Computed values

C30H24CuN6O10S2 in P-1, triclinic; r²SCAN+rVV10 shifted to the HSE06 gap; calculated blueshift of the absorption onset from the bandgap: 1.75 eV; direct optical absorption onset E_onset at 10 μm⁻¹: 4.11 eV; linear absorption coefficient (direct transitions, 589 nm): 0.00 per μm; limiting efficiency of a 0.5-micrometre-thick solar cell based on the direct absorption spectrum: 5.0 %